formula, symmetry, functional, remark, lowest plasmon energy ħω_p (highest-conductivity or averaged polarization) [eV]
BaGe2Pt2, "P4/nmm, #129", "r2SCAN+rVV10, for the best-conducting or the mean polarisation", above a zero of ε1 at 3.26 eV that is too damped to count, 12.66